Simulation summary

compound & symmetry & system & theory & remark & result \\
\hline
orthorhombic SrCaMgAsP & Cmc2_1 & - & r2SCAN+rVV10 and r2SCAN & signs depend on the cell's orientation & piezoelectric stress coefficient (e15) 0.03 C/m²; piezoelectric stress coefficient (e24) 0.23 C/m²; piezoelectric stress coefficient (e31) -0.14 C/m²; piezoelectric stress coefficient (e32) 0.53 C/m²; piezoelectric stress coefficient (e33) -0.62 C/m² \\
hexagonal MgYRh (10-10) & P-62m & film thickness 12.5 Å & TASK & - & work function 2.5 eV \\
D03 TaW3 & - & for T = 600 K & r2SCAN & - & median free path (heat carriers) 75 nm; median speed (heat carriers) 2.5 km/s; median lifetime (heat carriers) 27 ps \\
monoclinic Li3PdIn2O6 & C2/m & - & r2SCAN shifted to the HSE06 gap & - & refractive index at 589 nm (at 22° from c) 2.25; refractive index at 589 nm (at 51° from a) 2.36; refractive index at 589 nm (at 42° from b) 2.43 \\
4H-SiC & - & vanadium incorporated on the Si sublattice next to a C self-interstitial & r2SCAN & - & binding energy (positive if they attract) (V_Si(+1) + C_i(+2) → V_Si–C_i(+3)) 0.71 eV; binding energy (positive if they attract) (V_Si(+1) + C_i(+1) → V_Si–C_i(+2)) 1.33 eV; binding energy (positive if they attract) (V_Si(0) + C_i(+1) → V_Si–C_i(+1)) 1.97 eV; binding energy (positive if they attract) (V_Si(0) + C_i(0) → V_Si–C_i(0)) 2.23 eV; binding energy (positive if they attract) (V_Si(-1) + C_i(0) → V_Si–C_i(-1)) 2.33 eV \\
orthorhombic Rb2ZnH4 & Pnma & - & r2SCAN & - & mean electron mass 0.61 m_e \\
orthorhombic Ba2YScS5 & Cmc2_1 & for T = 300 K & r2SCAN+rVV10 & - & lattice thermal conductivity within one 100 nm grain (a) 2.4 W/(m K); lattice thermal conductivity within one 100 nm grain (b) 1.4 W/(m K); lattice thermal conductivity within one 100 nm grain (c) 1.0 W/(m K) \\
orthorhombic KH3Se2O6 & Pbcn & - & r2SCAN+rVV10 shifted to the HSE06 gap & - & refractive index at 589 nm (along a) 1.78; refractive index at 589 nm (along b) 1.70; refractive index at 589 nm (along c) 1.76 \\
YAgW2O8 & P2/c & - & r2SCAN & - & electron density of states mass 3.6 m_e; effective density of conduction states at 300 K 1.7e+20 per cm³; distance to the next conduction band 0.05 eV; hole mass 2.9 m_e; hole density of states mass 3.4 m_e; effective density of valence states at 300 K 1.6e+20 per cm³ \\
Na2ScNpTe4 & P2/m & - & r2SCAN+rVV10 & - & volume 31 Å³/atom \\
tetragonal YScAs & I4/mmm & - & r2SCAN & - & wavelength (dip in reflectance) 520 nm; reflectance (dip in reflectance) 30 % \\
triclinic Tl2UO2(PO4)2 & P-1 & - & r2SCAN & - & electrons per atom (filled shells, U 5f) 2.6; band centre from the valence band top (filled shells, U 5f) -1.82 eV; electrons per atom (filled shells, P 3p) 1.1; band centre from the valence band top (filled shells, P 3p) -5.05 eV; electrons per atom (filled shells, O 2p) 4.8; band centre from the valence band top (filled shells, O 2p) -2.75 eV \\
hexagonal Ti2NbAl3 & P-6m2 & - & PBEsol & without LO-TO splitting & top optical phonon 342 cm-1 \\
monoclinic Rb2Ca2USe6 & C2/m & - & r2SCAN+rVV10 shifted to the HSE06 gap & - & calculated onset above band gap 0.40 eV; onset of direct absorption at 10 per μm 2.62 eV; direct absorption at 589 nm 0.00 per μm; efficiency of an ideal solar cell 0.5 μm thick by direct absorption 13.8 % \\
orthorhombic SrTaO3 & Pnma & for T = 600 K & r2SCAN & metallic, and in good metals electrons carry most of the heat; the lattice part leaves out scattering by electrons, so may be too high & lattice thermal conductivity within one 100 nm grain (a) 2.8 W/(m K); lattice thermal conductivity within one 100 nm grain (b) 3.0 W/(m K); lattice thermal conductivity within one 100 nm grain (c) 2.8 W/(m K) \\
orthorhombic GdCrON & Pca2_1 & - & r2SCAN shifted to the HSE06 gap & - & calculated onset above band gap 0.19 eV; onset of direct absorption at 10 per μm 2.02 eV; direct absorption at 589 nm 21 per μm; efficiency of an ideal solar cell 0.5 μm thick by direct absorption 23.4 % \\